DFT results

formula, space group, theory, remark, result
AuGe16F31, Pm, r2SCAN+rVV10, -, total spin moment 0.00 μB/formula unit
SnNiMg, F-43m, r2SCAN+rVV10, -, net magnetic moment 0.00 μB/formula unit
AgZn2InTe4, I-42m, r2SCANh, -, net moment 0.00 μB per formula unit
AlMnCr2V, R3m, DFT (r2SCAN), -, magnetic moment 0.00 μB per formula unit
MnKCsCl4Br2, I-4m2, DD-r2SCANH, another spin order may be lower, magnetic moment 3.00 μB/formula unit
double perovskite ReNiSr2O6, -, DFT (PBEsol), -, magnetic moment 1.01 μB/formula unit
Y4Ba3O9, R3, DFT (r2SCAN), -, total magnetic moment 0.00 μB/formula unit
ScCaCs2Br6, P-6m2, r2SCAN+rVV10, -, total magnetic moment per formula unit 0.00 μB
TlLiNaSb, P4/nmm, DFT (r2SCAN), -, magnetic moment 0.00 μB per formula unit
NiCoFe2, Imm2, DFT (r2SCAN), another spin order may be lower, magnetic moment 7.97 μB per formula unit
Ag8TiZrSc2, I4/mmm, rMS-RPBEl, another spin order may be lower, total magnetic moment 1.29 μB per formula unit
Ga2LaN3, Cmc21, DFT (r2SCAN), -, net moment 0.00 μB per formula unit
Ti3KCl6, C2/m, r2SCAN+rVV10, the magnetic order is undecided, magnetic moment 0.00 μB per formula unit
GeV3OS4, P3, r2SCAN+rVV10, -, total magnetic moment 0.15 μB/formula unit
Fe2Pd, I4/mmm, DFT (PBEsol), -, total spin moment 5.72 μB/formula unit
Pb2ScOsO6, Ima2, DFT (r2SCAN), -, total spin moment per formula unit 0.00 μB